DFT results

PtCu2F6 (space group No. 15) | r2SCAN+U+rVV10 | electric field gradient V_zz at Cu -15.5 ×10²¹ V/m² | EFG asymmetry parameter η at the Cu site 0.12 | size of the Cu NMR quadrupolar coupling C_Q 82.2 MHz | Cu NQR frequency ν_NQR (highest line) 41.2 MHz